Calculated properties

Crystal	Space group	Method	B$_{0}$ [GPa]
Sc$_{5}$CS$_{4}$	I4/m	DFT (r2SCAN)	106